Simulation summary

Q: What does DFT (r2SCAN) give for MnPtGa (Ima2)?
A: The cell volume is 551.2 Å³ and the number of atoms in the cell is 36.

Task: estimate the DFT-PBEsol result for Cu5Ga (Cmmm).
Answer: cell volume 141.5 Å³ and number of formula units Z 2

Task: estimate the r2SCAN+U result for Tl₂CrF₅ (P4/mmm).
Answer: cell volume 150.2 Å³, number of atoms in the cell 8 and volume per atom 18.78 Å³

Task: estimate the DFT (r2SCAN) result for Zr₃₅WReAl₁₇C₁₈ (P3m1).
Answer: cell volume (Z = 1) 1232 Å³

Q: What does hybrid DFT (HSE06) give for Ca3Mg3La4 (P2/m) (remark: doubtful: the cells may differ in a second way, such as a distortion that only some of them made, so their differences needn't come from the stated change)?
A: The cell volume (Z = 1) is 352.4 Å³ and the volume per atom is 35.23 Å³.

Task: estimate the SevenNet-0 (machine-learned potential) result for Ta₂CrFe (P4/mmm).
Answer: cell volume (4 atoms) 57.92 Å³ and volume per atom 14.48 Å³

Q: What does DFT (r2SCAN) give for HfV₂TiSi₄ (R3m)?
A: The cell volume (hexagonal axes) is 360.2 Å³ and the number of atoms in the cell is 24.

Task: estimate the DFT-PBEsol result for Pb₄SSeTe₂ (Cm).
Answer: cell volume 480.6 Å³ and number of formula units Z 2

Task: estimate the hybrid DFT (HSE06) result for Co₂CuIn (P4/mmm).
Answer: cell volume 56.80 Å³, number of formula units Z 1 and volume per atom 14.20 Å³

Q: What does HISS+SOC give for IrPdPtAgO6 (R3)?
A: The cell volume (hexagonal axes, Z = 3) is 336.4 Å³ and the volume per atom is 11.21 Å³.

Task: estimate the PET-MAD-S 1.6 (machine-learned potential) result for Rb₂AuBr (Cmcm).
Answer: cell volume 628.2 Å³ and number of atoms in the cell 16

Task: estimate the DFT (r2SCAN) result for TaCrIr6 (P4/mmm).
Answer: cell volume 115.4 Å³, number of atoms in the cell 8 and volume per atom 14.42 Å³

Task: estimate the DFT (LDA) result for Heusler YbPd₂Pb.
Answer: cell volume (16 atoms) 297.6 Å³

Task: estimate the PET-MAD-S 1.6 (machine-learned potential) result for ordered Hf₀.₈Zr₀.₂N (I4/mmm).
Answer: cell volume (20 atoms) 234.6 Å³

Q: What does r2SCAN+U+rVV10 give for Cs₂LiNiCl₆ (P3̄m1)?
A: The cell volume is 256.0 Å³ and the number of formula units Z is 1.

Task: estimate the DFT-PBE result for dicalcium stannate (Pbam).
Answer: cell volume (Z = 2) 188.8 Å³

Q: What does r2SCAN+rVV10 give for C₁₅H₁₅FN₄O₂S₂ (P1̄)?
A: The cell volume (Z = 2) is 790.9 Å³.

Task: estimate the AM05 result for RhIrNi₂Al₄ (Pmm2).
Answer: cell volume 100.5 Å³ and number of formula units Z 1

Task: estimate the DFT (r2SCAN) result for LaMnCuGe2 (Cccm).
Answer: cell volume (20 atoms) 377.6 Å³

Q: What does DFT-PBEsol give for La₂AlGaO₆ (R3̄)?
A: The cell volume (hexagonal axes) is 337.3 Å³, the number of formula units Z is 3 and the volume per atom is 11.24 Å³.

Task: estimate the DFT (r2SCAN) result for MoRuP (Pnma).
Answer: cell volume 161.9 Å³ and number of atoms in the cell 12

Q: What does DFT (r2SCAN) give for BaPdO₃ (R3̄m)?
A: The cell volume (hexagonal axes) is 649.8 Å³ and the number of formula units Z is 9.

Q: What does DFT-PBE give for CaMn₃Te₄ (P3̄m1) (remark: not the ground state)?
A: The cell volume (8 atoms) is 203.3 Å³.

Q: What does hybrid DFT (HSE06) give for Rb₃CuC₄ (C2/m)?
A: The cell volume is 469.6 Å³, the number of atoms in the cell is 16 and the volume per atom is 29.35 Å³.